compound  symmetry  system  method  remark  result
Ca2ZnPtO6  P21/c, No. 14  -  r2SCAN  -  mean Bader basin volume (Ca) 11.2 Å³; mean Bader basin volume (Zn) 8.3 Å³; mean Bader basin volume (Pt) 11.2 Å³; mean Bader basin volume (O) 12.3 Å³
Ca2NiN2  C2/m  -  HSE06  -  calculated least direct gap 1.86 eV
TaSi2 on a GaSb(100) substrate  -  -  r²SCAN with HSE06 band edges  this method failed a lab check: a barrier's change between two contacts on one III–V crystal; this method failed a lab check: a barrier's change between two nitrides or other such compounds on Si or Ge  electron barrier 0.45 eV; hole barrier 0.09 eV
AgCu2Cl4  P-42m, No. 111  neutral copper vacancy defect, 28-atom cell  vdW-DF  -  density of states within about 0.4 eV of the Fermi level 1.306 states/eV per atom
Li2PbI4  C2/m, No. 12  -  r²SCAN+rVV10  -  field gradient Vzz (Li) 0.055 ×10²¹ V/m²; field gradient's asymmetry (Li) 0.75; quadrupole coupling size (Li) 0.054 MHz; highest NQR line (Li) 0.029 MHz; field gradient Vzz (Pb) 3.39 ×10²¹ V/m²; field gradient's asymmetry (Pb) 0.39
Ba2CoIr3Cu2  Pm, No. 6  -  HSE06  -  density of states within about 0.4 eV of the Fermi level 0.271 states/eV per atom; spin polarisation near the Fermi level -21.15 %; largest spin moment on one atom 2.251 μB; energy of mixing from BaIr2Cu and BaCo2Cu in the R3m structure -84.59 meV/atom
LaPtBiO6  P312, No. 149  -  LDA  -  bulk modulus 141 GPa
TlSn2VF8  P-1, No. 2  -  r²SCAN+U  -  quadrupole coupling size (V) 9.18 MHz; highest NQR line (V) 1.96 MHz
Sc2GaP  Cmcm  -  Boltzmann equation in the hybrid HSE06  -  share of the lattice thermal conductivity that is tunnelling between modes at 300 K by the Boltzmann equation in HSE06 1.00 %; mean width of the phonons, as a share of their frequency, in HSE06 at 300 K 0.7 %
Ba2P2TeO9  P-1, No. 2  barium vacancy defect, site 2i at 0.37 0.81 0.42  HSE06  further charges may be stable  transition level above valence band (-1/-2) 1.09 eV; transition level below conduction band (-1/-2) 4.07 eV
La3Ru2Si4  C2/m  -  r2SCAN  -  interband ε2 (3 eV) 13; interband ε2 (5 eV) 9.1
Ti2FeNiIr2In2  P-4m2, No. 115  -  r2SCAN  -  bulk modulus 181 GPa